## SrPt2Bi2 (P21/m)
r²SCAN+rVV10 results
energy above hull: 25 meV/atom
cohesive energy: 4.47 eV/atom
states at Fermi level: 0.40 per eV per atom
unenhanced Sommerfeld coefficient: 4.75 mJ/(mol K²)
density: 11.81 g/cm³
formation energy with spin-orbit coupling: -0.531 eV/atom

## ScWNi (Imma)
PBEsol+DMFT results
electronic heat capacity coefficient γ: 13.101 mJ/(mol K²)

## Ca4Sb2Te (I-42d)
r²SCAN+rVV10 results
isochoric heat capacity (50 K): 68.6 J/(mol K)
isochoric heat capacity (100 K): 128.8 J/(mol K)
isochoric heat capacity (200 K): 161.0 J/(mol K)
isochoric heat capacity (298 K): 168.0 J/(mol K)
isochoric heat capacity (600 K): 172.9 J/(mol K)
isochoric heat capacity (1000 K): 174.3 J/(mol K)

## Ti2NbCo3 (Amm2)
PBEsol+DMFT results
electronic heat capacity coefficient γ: 41.634 mJ/(mol K²)